* VSbSe<sub>4</sub>O<sub>12</sub> in P2<sub>1</sub>/c: r2SCAN nearest neighbours (Se–O) 1.66 Å, nearest neighbours (Sb–O) 1.97 Å, nearest neighbours (V–O) 1.99 Å
* RbV(SO4)2 in R-3: r2SCAN+U nearest neighbours (S–O) 1.45 Å, nearest neighbours (V–O) 2.01 Å, nearest neighbours (Rb–O) 2.97 Å
* MoCs<sub>2</sub>Br<sub>2</sub>Cl<sub>4</sub> in I4/mmm: r2SCAN+U+rVV10 nearest neighbours (Mo–Cl) 2.39 Å, nearest neighbours (Mo–Br) 2.59 Å, nearest neighbours (Cs–Br) 3.66 Å
* BaFePO<sub>5</sub>H in P2<sub>1</sub>2<sub>1</sub>2<sub>1</sub>: r2SCAN+U nearest neighbours (H–O) 0.96 Å, nearest neighbours (P–O) 1.54 Å, nearest neighbours (Fe–O) 1.96 Å, nearest neighbours (Ba–O) 2.68 Å
* GaPTeSe<sub>3</sub> in P1: r2SCAN+rVV10 nearest neighbours (P–Se) 2.22 Å, nearest neighbours (Ga–Se) 2.42 Å, nearest neighbours (P–Te) 2.46 Å
* MoW<sub>2</sub>Nb<sub>3</sub> in Cmmm: r2SCAN nearest neighbours (Nb–Mo) 2.78 Å, nearest neighbours (Nb–W) 2.79 Å
* matlockite-type CaIF: r2SCAN+rVV10 nearest neighbours (Ca–F) 2.35 Å, nearest neighbours (Ca–I) 3.26 Å
* ZnAu<sub>2</sub>Sr<sub>5</sub> in I4/mcm: r2SCAN nearest neighbours (Au–Au) 3.03 Å, nearest neighbours (Sr–Au) 3.27 Å, nearest neighbours (Sr–Zn) 3.57 Å
* MnLiRb<sub>2</sub>H<sub>6</sub> in P-3m1: r2SCAN nearest neighbours (Mn–H) 1.67 Å, nearest neighbours (Li–H) 1.97 Å, nearest neighbours (Rb–H) 2.98 Å
* CeLa<sub>3</sub>Tl<sub>4</sub>S<sub>8</sub> in R-3m: r2SCAN+rVV10 nearest neighbours (Ce–S) 2.87 Å, nearest neighbours (La–S) 2.89 Å, nearest neighbours (Tl–S) 3.25 Å
* Zn<sub>7</sub>Cu<sub>4</sub>Mn in P-1: r2SCAN nearest neighbours (Cu–Zn) 2.55 Å, nearest neighbours (Mn–Cu) 2.62 Å
* TiAgNaBr<sub>6</sub> in P312: r2SCAN+rVV10 nearest neighbours (Ti–Br) 2.52 Å, nearest neighbours (Ag–Br) 2.81 Å, nearest neighbours (Na–Br) 2.95 Å
* Ce<sub>3</sub>CI<sub>5</sub> in P-1: r2SCAN+U nearest neighbours (C–C) 1.41 Å, nearest neighbours (Ce–C) 2.34 Å, nearest neighbours (Ce–I) 3.11 Å
* CaSc2Rh3 in P4/mmm: r2SCAN nearest neighbours (Sc–Rh) 2.71 Å, nearest neighbours (Ca–Rh) 3.00 Å
* NpEuP<sub>2</sub> in R-3m: r2SCAN nearest neighbours (Np–P) 2.85 Å, nearest neighbours (Eu–P) 2.99 Å
* Al<sub>2</sub>Rb<sub>2</sub>Sb<sub>3</sub> in C2/m: r2SCAN+rVV10 nearest neighbours (Al–Sb) 2.69 Å, nearest neighbours (Rb–Sb) 3.55 Å